{"formula": "Y2Rh9Zn8", "sg": "R-3m", "xc": "r2SCAN meta-GGA", "unit cell volume (hexagonal axes, 57 atoms) [Å³]": 897.8}